SrZn12 (space group I4/mmm)
functional: r²SCAN
unscreened plasma frequency: 5.86 eV
Fermi-surface rms average of v_F: 9.35 ×10⁵ m/s
resistivity–mean free path product (ρλ): 14.4 ×10⁻¹⁶ Ω m²
smallest intraband plasma frequency: 4.99 eV
largest principal value of ω_p: 7.29 eV
resistivity × MFP along the best axis: 10.3 ×10⁻¹⁶ Ω m²

Bi5Se5S2 (space group C2/m)
functional: r2SCAN+rVV10
unscreened plasma frequency: 2.76 eV
Fermi-surface rms average of v_F: 5.18 ×10⁵ m/s
resistivity–mean free path product (ρλ): 36.7 ×10⁻¹⁶ Ω m²
smallest intraband plasma frequency: 1.20 eV
largest principal value of ω_p: 3.73 eV
resistivity × MFP along the best axis: 22.4 ×10⁻¹⁶ Ω m²

La8As3P4 (space group C2/m)
functional: r2SCAN+rVV10
unscreened plasma frequency: 2.32 eV
Fermi-surface rms average of v_F: 3.95 ×10⁵ m/s
resistivity–mean free path product (ρλ): 39.5 ×10⁻¹⁶ Ω m²
smallest intraband plasma frequency: 2.28 eV
largest principal value of ω_p: 2.36 eV
resistivity × MFP along the best axis: 38.2 ×10⁻¹⁶ Ω m²

Co2Pt2GeSi (space group P4mm)
functional: r²SCAN
unscreened plasma frequency: 3.36 eV
Fermi-surface rms average of v_F: 3.39 ×10⁵ m/s
resistivity–mean free path product (ρλ): 16.4 ×10⁻¹⁶ Ω m²
smallest intraband plasma frequency: 2.95 eV
largest principal value of ω_p: 3.55 eV
resistivity × MFP along the best axis: 14.1 ×10⁻¹⁶ Ω m²

Ca3Pd5Zn2 (space group P4/mbm)
functional: r²SCAN
unscreened plasma frequency: 4.37 eV
Fermi-surface rms average of v_F: 5.79 ×10⁵ m/s
resistivity–mean free path product (ρλ): 16.2 ×10⁻¹⁶ Ω m²
smallest intraband plasma frequency: 3.84 eV
largest principal value of ω_p: 5.27 eV
resistivity × MFP along the best axis: 12.5 ×10⁻¹⁶ Ω m²

VCu2 (space group I4/mmm)
functional: r²SCAN
unscreened plasma frequency: 5.02 eV
Fermi-surface rms average of v_F: 4.36 ×10⁵ m/s
resistivity–mean free path product (ρλ): 8.94 ×10⁻¹⁶ Ω m²
smallest intraband plasma frequency: 4.69 eV
largest principal value of ω_p: 5.18 eV
resistivity × MFP along the best axis: 8.53 ×10⁻¹⁶ Ω m²

ordered Ba0.2Sr0.8 (space group R-3m)
functional: r²SCAN
unscreened plasma frequency: 1.35 eV
Fermi-surface rms average of v_F: 1.93 ×10⁵ m/s
resistivity–mean free path product (ρλ): 58.6 ×10⁻¹⁶ Ω m²
smallest intraband plasma frequency: 0.95 eV
largest principal value of ω_p: 1.51 eV
resistivity × MFP along the best axis: 48.7 ×10⁻¹⁶ Ω m²

ZrRh7 (space group Fm-3m)
functional: r²SCAN
unscreened plasma frequency: 6.63 eV
Fermi-surface rms average of v_F: 5.37 ×10⁵ m/s
resistivity–mean free path product (ρλ): 6.32 ×10⁻¹⁶ Ω m²